Calculations on Sc6Mg2CO (Fm-3m) with DFT (r2SCAN) yield a partial DOS of Sc 3d states at E$_F$ per eV and Sc atom of 1.13, a partial DOS of C 2p states at E$_F$ per eV and C atom of 0.035 and a partial DOS of O 2p states at E$_F$ per eV and O atom of 0.009.
With DFT (r2SCAN), we obtain for NiCa$_4$ (Ibam, No. 72) a partial DOS of Ca 3d states at E$_F$ per eV and Ca atom of 0.53 and a partial DOS of Ni 3d states at E$_F$ per eV and Ni atom of 0.24.
With DFT (r2SCAN), we obtain for Sn$_2$Hf$_6$P (P$\bar{6}$2m, No. 189) a partial DOS of Hf 5d states at E$_F$ per eV and Hf atom of 0.44, a partial DOS of Sn 5s states at E$_F$ per eV and Sn atom of 0.004, a partial DOS of Sn 5p states at E$_F$ per eV and Sn atom of 0.10 and a partial DOS of P 3p states at E$_F$ per eV and P atom of 0.043.
With DFT (r2SCAN), we obtain for GaCuCa$_4$ (I422, No. 97) a partial DOS of Ca 3d states at E$_F$ per eV and Ca atom of 0.63, a partial DOS of Cu 3d states at E$_F$ per eV and Cu atom of 0.049, a partial DOS of Ga 4s states at E$_F$ per eV and Ga atom of 0.014 and a partial DOS of Ga 4p states at E$_F$ per eV and Ga atom of 0.99.
With DFT (r2SCAN), we obtain for Sr2InAl (Amm2) a partial DOS of Sr 4d states at E$_F$ per eV and Sr atom of 0.42, a partial DOS of In 5s states at E$_F$ per eV and In atom of 0.017, a partial DOS of In 5p states at E$_F$ per eV and In atom of 0.57 and a partial DOS of Al 3p states at E$_F$ per eV and Al atom of 0.63.
With DFT (r2SCAN), we obtain for Ca2Pd3ZnGe4 (P-4m2) a partial DOS of Ca 3d states at E$_F$ per eV and Ca atom of 0.32, a partial DOS of Pd 4d states at E$_F$ per eV and Pd atom of 0.28, a partial DOS of Zn 3d states at E$_F$ per eV and Zn atom of 0.018, a partial DOS of Ge 4s states at E$_F$ per eV and Ge atom of 0.068 and a partial DOS of Ge 4p states at E$_F$ per eV and Ge atom of 0.50.
With DFT (r2SCAN), we obtain for ErCdGa (P-62m) a partial DOS of Er 5d states at E$_F$ per eV and Er atom of 0.24, a partial DOS of Cd 4d states at E$_F$ per eV and Cd atom of 0.004, a partial DOS of Ga 4s states at E$_F$ per eV and Ga atom of 0.002 and a partial DOS of Ga 4p states at E$_F$ per eV and Ga atom of 0.073.
With DFT (r2SCAN), we obtain for Cu2Ge (P4/nmm) a partial DOS of Cu 3d states at E$_F$ per eV and Cu atom of 0.13, a partial DOS of Ge 4s states at E$_F$ per eV and Ge atom of 0.064 and a partial DOS of Ge 4p states at E$_F$ per eV and Ge atom of 0.54.